Calculated properties

At the DFT (r2SCAN) level, the (111) facet of monoclinic strontium thiocyanate (C2/c) (outermost layer S, subsurface C) shows a surface energy γ of 0.22 J/m^2.
At the r2SCAN+rVV10 shifted to the HSE06 gap level, HfSiTe4 (Cmc21) shows a computed excess of the optical onset over the energy gap of 0.45 eV, a photon energy hν at the 10 per micron onset of direct absorption of 1.70 eV, an α_dir(589 nm) of 17 per μm and an ideal solar cell efficiency for a 0.5 μm thick absorber with direct absorption only of 20.4 %.
At the PET-MAD-S 1.6 (machine-learned potential) level, LiYSe2 (P3m1) shows a lowest ω_opt(Γ) (< 0 if imaginary) of 106.5 cm-1.
According to DFT (PBEsol), the (100) surface of Ca2Pd2Bi (C2/c) (14.6 Å film) has a mean density of states in a window of roughly ±0.2 eV centred on E_F of 0.329 states/eV per atom.
According to DFT (r2SCAN), SrLa2Pd2 (P4/mbm) has an E_form of -0.59 eV atom⁻¹.
At the DFT (r2SCAN) level, hexagonal strontium hafnium nitride SrHf3N4 (P6_3/mmc) shows an interband part of Im ε(ω) at a photon energy of 3 eV of 2.5 and an interband part of Im ε(ω) at a photon energy of 5 eV of 4.6.
According to HISS+SOC, the (100) facet of monoclinic strontium scandium silver telluride SrScAgTe3 (P2_1/m) (16.2 Å thick) has a CBM depth below vacuum of 4.35 eV.
At the r2SCAN+U+rVV10 shifted to the HSE06 gap level, monoclinic copper manganese bromide CuMnBr3 (P2_1/m) shows a refractive index at 589 nm in a direction 22° from the a axis of 2.05, an index of refraction along b at a wavelength of 589 nm of 2.06 and a refractive index at 589 nm at 20° to the c axis of 2.09.
At the PBEsol+DMFT at 600 K with a fixed double counting, paramagnetic level, cubic Ti-V-Al compound Ti6V9Al (Pm-3m) (double counting: fixed, bands: pbesol, kelvin: 600) shows a paramagnetic DMFT band gap of 0.0 eV, a mass renormalisation factor within DMFT of 1.62, a DMFT Sommerfeld coefficient per mole of formula units of 136.3 mJ/(mol K²), a maximum persistent local magnetic moment along one axis in the paramagnetic state (DMFT) of 0.93 μ_B and a largest instantaneous local magnetic moment along one axis from DMFT of 2.15 μ_B.
According to r2SCAN0, Zn2HfO4 (C2/m) (remark: without LO-TO splitting) has a top zone-centre optical mode of 762 cm-1.
At the DFT (r2SCAN) level, the (010) facet of orthorhombic calcium lanthanum iron oxide CaLaFe2O6 (Pmn2_1) (outermost layer 2 O, subsurface Ca) shows a μ_loc (topmost Fe atoms) of 2.94 μ_B.
At the DFT (r2SCAN) level, GdS (Fm-3m) shows an elastic modulus c11 of 235 GPa, an elastic modulus c12 of 24.0 GPa and an elastic modulus c44 of 26.3 GPa.
At the a symmetry test for piezoelectricity level, HfV2O6 (C2/m) shows a largest ratio of the squared effective piezoelectric coefficient e31,f to the absolute permittivity of 0.0 GPa, a hydrostatic piezoelectric coefficient d_h of 0.0 pC/N, a largest shear component of the piezoelectric tensor d_ij of 0.0 pC/N and a maximum thickness-shear mode (TSM) coupling k² of 0.0 %.
At the TASK level, monoclinic lithium cadmium indium selenide LiCdInSe3 (Cm) (under biaxial strain of +3% in the (010) plane, other dimensions fixed) shows a computed minimum direct band gap of 2.273 eV.
According to hybrid DFT (HSE06), a-Si0.56Al0.44O0.91N0.58 (remark: a learned potential made the glass) has a computed band gap including tail states of 4.428 eV.
At the PBEsol+DMFT level, tetragonal Fe-Ni-Cu compound FeNi2Cu (P4/mmm) (using the FePd2Cu cell parameters) shows a largest persistent d-electron local moment in the paramagnet of 2.664 μ_B and a largest instantaneous d-electron local moment of 2.844 μ_B.